Computed values

When Si on Hf's site next to interstitial H in HfZrO4 (space group Pc) (an ordered alloy) is calculated with DFT-HSE06 (remark: shallow levels aren't counted), the highest stable q is 1 e and the minimum stable charge is -1 e.
We ran DFT-HSE06 on the Sn_Si–C_i center in diamond cubic Si (remark: shallow levels aren't counted) and found that its highest stable q is 1 e and its minimum stable charge is -1 e.
When the Y_Al–N_i center in w-AlN is calculated with DFT-HSE06 (remark: shallow levels aren't counted), the highest stable q is 3 e and the minimum stable charge is -3 e.
We ran DFT-HSE06 on the Mo_W–H_i center in 2H-WSe2 (remark: shallow levels aren't counted) and found that its highest stable q is 1 e and its minimum stable charge is 0 e.
We ran DFT-HSE06 on Sc on Ga's site next to interstitial H in wurtzite GaN (space group P63mc) (remark: shallow levels aren't counted) and found that its highest stable q is 1 e and its minimum stable charge is -1 e.
We ran DFT-HSE06 on the S_O–Sn_Hf center in monoclinic HfO2 (space group P21/c, #14) (remark: S_O–Sn_Hf(+8) has rearranged away from the named sites; the host may rearrange around S_O–Sn_Hf(+8); S_O–Sn_Hf(+8) may not be converged; a level of S_O–Sn_Hf may be missing; shallow levels aren't counted) and found that its highest stable q is 8 e.
We ran DFT-HSE06 on the H_i–H_i center in zinc-blende ZnSe (remark: shallow levels aren't counted) and found that its highest stable q is 2 e and its minimum stable charge is 0 e.
We ran DFT-HSE06 on the Mo_In–Zn_In center in bixbyite In2O3 (remark: shallow levels aren't counted) and found that its highest stable q is 2 e and its minimum stable charge is 1 e.
When the C_O–Sr_Zr center in monoclinic ZrO2 is calculated with DFT-HSE06 (remark: C_O–Sr_Zr(+4) is lower with its parts further apart; the host may rearrange around C_O–Sr_Zr(+4); C_O–Sr_Zr(+4) may not be converged; shallow levels aren't counted), the highest stable q is 4 e.
When Re on W's site next to interstitial H in 2H-WS2 (space group P63/mmc) is calculated with DFT-HSE06 (remark: shallow levels aren't counted), the highest stable q is 2 e and the minimum stable charge is 0 e.
When N on O's site next to N on O's site in wurtzite ZnO (space group P63mc) is calculated with DFT-HSE06 (remark: the host may rearrange around N_O–N_O(+3); shallow levels aren't counted), the highest stable q is 3 e.
We ran DFT-HSE06 on the N_Ge–O_i center in diamond-cubic Ge (remark: shallow levels aren't counted) and found that its highest stable q is 1 e and its minimum stable charge is -1 e.
We ran DFT-HSE06 on the B_Ge–H_i center in zinc-blende SiGe (space group F-43m, #216) (long-range-ordered alloy) (remark: shallow levels aren't counted) and found that its highest stable q is 0 e and its minimum stable charge is -2 e.
We ran DFT-HSE06 on the Na_Zn–V_Zn center in zinc-blende ZnS (space group F-43m, #216) (remark: the host may rearrange around Na_Zn–v_Zn(0); Na_Zn–v_Zn can rearrange into a lower defect; shallow levels aren't counted) and found that its highest stable q is 0 e.
When the Mg_Si–Mg_Si center in 4H-SiC is calculated with DFT-HSE06 (remark: Mg_Si–Mg_Si can rearrange into a lower defect; shallow levels aren't counted), the highest stable q is 1 e.
We ran DFT-HSE06 on the C_O–Ga_Si center in low quartz (SiO2) (remark: C_O–Ga_Si(+3) can rearrange into a lower defect; C_O–Ga_Si(+3) may not be converged; C_O–Ga_Si can rearrange into a lower defect; the host may rearrange around C_O–Ga_Si(+3); shallow levels aren't counted) and found that its highest stable q is 3 e.